DFT results

Zr4Sb2O (space group I4/mmm), (101) surface by DFT-r2SCAN → surface energy γ 0.9 J/m2
amorphous Sb41Te59 by r²SCAN+rVV10 (remark: a learned potential made the glass; this method failed its lab check; its conductivities tend to be low) → Allen–Feldman κ at 100 K 0.150 W m-1 K-1, Allen–Feldman κ at 150 K 0.157 W m-1 K-1, Allen–Feldman κ at 200 K 0.159 W m-1 K-1, Allen–Feldman κ at 250 K 0.160 W m-1 K-1, Allen–Feldman κ at 400 K 0.161 W m-1 K-1, Allen–Feldman κ at 500 K 0.162 W m-1 K-1
Fe4 Pt1 (space group I4/m, #87), (100)-oriented surface, outermost layer Fe, subsurface Fe and Pt by DFT-r2SCAN → work function 4.2 eV
Fe6 Mo1 Ta2 (space group P6_3mc, #186) by DFT-r2SCAN → G 111 GPa, Young's modulus 278 GPa
Hf2TiS6 (space group C2/m), Nb on Ti's site, in the growth that favours it most by r²SCAN+rVV10 with HSE06 band edges → formation energy with the Fermi level at midgap 0.21 eV
Ge6 Lu4 Os7 (space group Im-3m, #229) by DFT-r2SCAN → elastic stiffness C11 324 GPa, elastic stiffness C12 119 GPa, elastic stiffness C44 90.0 GPa
tetragonal PbTiO3, uniaxial strain ∥ [110]: +1.5%, transverse dimensions constant by DFT-r2SCAN → energy relative to the unstrained structure 2.169 meV per atom, uniaxial stress σ (positive in tension) 3.958 GPa
Fe2 Pt8 V1 (space group C2/m, #12) by DFT-r2SCAN → fractional change in magnetic moment per fractional change in volume 0.92, bulk modulus under hydrostatic loading 234 GPa